{"formula": "RbMnBeAs₂", "sg": "I4̄m2", "xc": "HSE06", "theoretical bandgap Eg for a single spin orientation [eV]": 2.15}
{"formula": "Mn₂ScZrS₆", "sg": "R3", "xc": "HSE06", "theoretical bandgap Eg for a single spin orientation [eV]": 2.48}
{"formula": "Ni₂FeSnO₆", "sg": "R3", "xc": "HSE06", "theoretical bandgap Eg for a single spin orientation [eV]": 4.66}
{"formula": "RbMnHfS3", "sg": "Cmcm", "xc": "HSE06", "theoretical bandgap Eg for a single spin orientation [eV]": 2.09}
{"formula": "Ba₂FePtO₆", "sg": "Fm3̄m", "xc": "HSE06", "theoretical bandgap Eg for a single spin orientation [eV]": 3.14}
{"formula": "NiRh₂O₆", "sg": "P3̄1m", "xc": "HSE06", "theoretical bandgap Eg for a single spin orientation [eV]": 3.92}
{"formula": "Sr3Fe2HfO9", "sg": "P-3m1", "xc": "HSE06", "theoretical bandgap Eg for a single spin orientation [eV]": 2.55}
{"formula": "YTc2O8", "sg": "P-3m1", "xc": "HSE06", "theoretical bandgap Eg for a single spin orientation [eV]": 4.25}
{"formula": "Rb₂Co₂NpS₄", "sg": "C2/m", "xc": "HSE06", "theoretical bandgap Eg for a single spin orientation [eV]": 3.18}
{"formula": "Rb₄NaMn₃Br₁₂", "sg": "Im3̄m", "xc": "HSE06", "theoretical bandgap Eg for a single spin orientation [eV]": 4.59}
{"formula": "SrAg₃Mn₄O₁₂", "sg": "Im3̄", "xc": "HSE06", "theoretical bandgap Eg for a single spin orientation [eV]": 2.20}
{"formula": "CuNi₄S₈", "sg": "F4̄3m", "xc": "HSE06", "theoretical bandgap Eg for a single spin orientation [eV]": 1.09}
{"formula": "Rb₂Co₃AcF₁₂", "sg": "R3̄", "xc": "HSE06", "theoretical bandgap Eg for a single spin orientation [eV]": 6.98}
{"formula": "Cu12As4S13", "sg": "I-43m", "xc": "HSE06", "theoretical bandgap Eg for a single spin orientation [eV]": 2.50}
{"formula": "TlMn₂S₄", "sg": "P2/m", "xc": "HSE06", "theoretical bandgap Eg for a single spin orientation [eV]": 1.59}
{"formula": "Ag₃ZrBr₈", "sg": "R3̄m", "xc": "HSE06", "theoretical bandgap Eg for a single spin orientation [eV]": 2.99}